Computed values

AuGaMg2Pt (C2/c) by PBEsol → polycrystalline transverse sound velocity 2.160 km/s, elastic Debye temperature θ_D 274.6 K
AlCa2Ga6 (P-3m1) by r2SCAN → modulus of rigidity (G) 33.1 GPa, E 84.1 GPa, Poisson's ratio 0.27, crystallographic density D_x 4.97 g/cm^3, bulk modulus B 61.2 GPa, Ranganathan–Ostoja-Starzewski anisotropy index 0.36
GeMg3N4Sr (I4_1/a) by r2SCAN → K_0 121 GPa
Sb2S3 (antimony sulfide) (P-1), S_{Sb} defect, site 2i at 0.06 0.14 0.15 by r²SCAN+rVV10 with HSE06 band edges (remark: further charges may be stable) → trap level E_t − E_v (1+/1-) 1.14 eV, trap depth E_c − E_t (1+/1-) 1.30 eV
Sn2TeSe6 (P-31m) by HSE06+D3(BJ) → E_f -0.28 eV/atom
BiKTe2 (R-3m) by PBEsol → calculated energy band gap 1.08 eV
Ag2PdSnF8 (P-1) by r2SCAN → conduction-band effective mass 4.30 m_e
cubic zinc telluride, nearest-neighbor H_{i}–Va_{Zn} pair by HSE06 (remark: v_Zn–H_i(-3) is lower with its parts further apart) → trap level E_t − E_v (1-/3-) 2.21 eV, trap depth E_c − E_t (1-/3-) 0.03 eV
IrAuSn4 (P4/mmm) by r2SCAN → imaginary part of the dielectric constant due to interband transitions at 0.5 eV 45, imaginary part of the dielectric constant due to interband transitions at 0.75 eV 42, imaginary part of the dielectric constant due to interband transitions at 1 eV 32, imaginary part of the dielectric constant due to interband transitions at 1.25 eV 32, imaginary part of the dielectric constant due to interband transitions at 1.5 eV 26, imaginary part of the dielectric constant due to interband transitions at 2 eV 24
Cd2Hg2MgTe5 (R3m) by r2SCAN → unit cell dimension a 4.635 Å, unit cell dimension c 56.52 Å, crystallographic density D_x 6.103 g/cm^3, mean nearest-neighbour distance 2.829 Å
AgAlSeTe (Cc) by r²SCAN and r²SCAN+rVV10 → maximum Pockels coefficient r_max 4.58 pm/V, maximum n³r 84.9 pm/V, maximum n³r/ε with ε along the applied field 9.21 pm/V
Al9Ni3Y2 (Cmcm) by r2SCAN → E_f -0.59 eV/atom